Calculated properties

Calculations on Sc8MgAg2 (C2/m) with r2SCAN yield a nearest neighbours (Sc–Ag) of 2.83 Å and a nearest neighbours (Sc–Mg) of 2.99 Å.

With r2SCAN, we obtain for Sn<sub>3</sub>Co<sub>2</sub>Mn (Cmmm) a nearest neighbours (Co–Sn) of 2.62 Å and a nearest neighbours (Mn–Co) of 2.62 Å.

With r2SCAN, we obtain for RuTiC (P-62m) a nearest neighbours (Ru–C) of 2.16 Å and a nearest neighbours (Ti–C) of 2.40 Å.

Calculations on Sn<sub>3</sub>FeLa<sub>3</sub> (C2/m) with r2SCAN yield a nearest neighbours (Fe–Sn) of 2.68 Å, a nearest neighbours (Sn–Sn) of 3.05 Å and a nearest neighbours (La–Sn) of 3.26 Å.

Calculations on Al<sub>2</sub>Ag<sub>3</sub>Sc (P6<sub>3</sub>/mmc) with r2SCAN yield a nearest neighbours (Ag–Al) of 2.61 Å, a nearest neighbours (Ag–Ag) of 2.97 Å and a nearest neighbours (Sc–Ag) of 2.97 Å.

With r2SCAN, we obtain for In<sub>2</sub>ZnPd<sub>3</sub> (P4/mmm) a nearest neighbours (Pd–Zn) of 2.68 Å and a nearest neighbours (Pd–In) of 2.80 Å.

With r2SCAN, we obtain for low-temperature monoclinic BaBiO3 (P21/c) a nearest neighbours (Bi–O) of 2.13 Å and a nearest neighbours (Ba–O) of 2.70 Å.

With r2SCAN, we obtain for Rh<sub>4</sub>Cu<sub>3</sub>SrO<sub>12</sub> (Im-3) a nearest neighbours (Cu–O) of 1.86 Å, a nearest neighbours (Rh–O) of 2.01 Å and a nearest neighbours (Sr–O) of 2.65 Å.

With r2SCAN, we obtain for WTeS (F-43m) a nearest neighbours (W–S) of 2.37 Å and a nearest neighbours (W–Te) of 2.85 Å.

With r2SCAN+rVV10, we obtain for Tl2(OH)Cl (P21/m) a nearest neighbours (O–H) of 0.97 Å, a nearest neighbours (Tl–O) of 2.56 Å and a nearest neighbours (H–Cl) of 2.62 Å.

With r2SCAN, we obtain for RuLa<sub>2</sub> (P4<sub>2</sub>/mnm) a nearest neighbours (La–Ru) of 2.85 Å.

Calculations on Rh<sub>6</sub>CrV (P-6m2) with r2SCAN yield a nearest neighbours (Cr–Rh) of 2.63 Å and a nearest neighbours (V–Rh) of 2.64 Å.